{"compound": "ScCoIr2B2 (scandium cobalt iridium boride)", "space_group": "Cccm", "system": "+2% biaxial strain parallel to (010), zero out-of-plane strain", "method": "BLYP", "electronic density of states near the Fermi level (within about 0.4 eV) [states/eV per atom]": 0.492}
{"compound": "Cr-Co compound CrCo3", "space_group": "Pm-3m", "system": "lattice parameters set to CrPd3 values", "method": "OFR2", "electronic density of states near the Fermi level (within about 0.4 eV) [states/eV per atom]": 1.134, "spin polarization ratio near the Fermi energy [%]": -25.28, "maximum atom-resolved spin moment [Bohr magnetons]": 3.417}
{"compound": "Co-Cu-Al compound Co3Cu4Al", "space_group": "P3m1", "system": "platinum substituting for cobalt (site 2 of 3), with 8.33% platinum", "method": "DFT (LDA)", "electronic density of states near the Fermi level (within about 0.4 eV) [states/eV per atom]": 0.766, "spin polarization ratio near the Fermi energy [%]": -46.33, "net spin magnetic moment per cell [Bohr magnetons]": 17.53, "maximum atom-resolved spin moment [Bohr magnetons]": 1.601}
{"compound": "Hf-Ir-Al compound Hf2IrAl3", "space_group": "P6_3/mmc", "system": "palladium substituting for iridium, 1 out of 6", "method": "DFT-r2SCAN", "electronic density of states near the Fermi level (within about 0.4 eV) [states/eV per atom]": 0.741}
{"compound": "C14H14N4Se6", "space_group": "P-1", "method": "r²SCAN+D3(BJ)-ATM", "electronic density of states near the Fermi level (within about 0.4 eV) [states/eV per atom]": 0.131}
{"compound": "ZrTiSi (zirconium titanium silicide)", "space_group": "P31m", "system": "neutral silicon-on-titanium antisite, 27 atoms per supercell", "method": "DFT-r2SCAN", "electronic density of states near the Fermi level (within about 0.4 eV) [states/eV per atom]": 0.604}
{"compound": "copper zinc germanium sulfide (Cu2ZnGeS4)", "space_group": "Ama2", "system": "lattice parameters set to Cu2ZnSnS4 values", "method": "DFT (LDA)", "electronic density of states near the Fermi level (within about 0.4 eV) [states/eV per atom]": 0.326}
{"compound": "Ir-Pt compound IrPt3", "space_group": "Pm-3m", "method": "r²SCAN+SOC", "electronic density of states near the Fermi level (within about 0.4 eV) [states/eV per atom]": 1.312}